Simulation summary

| formula | space group | case | method | surface ionization potential (IP) [eV] |
|---|---|---|---|---|
| C12H14O16Zn3(100) | P-1 | outermost layer ZnO, subsurface H, from the bulk band edges | HSE | 8.0 |